First-principles data

Calculations on Eu1 F2 Hg2 O2 [P4/mbm, No. 127] with PBE+U yield a unit cell volume (Z = 4) of 502.6 Å³ and a volume per atom of 17.95 Å³.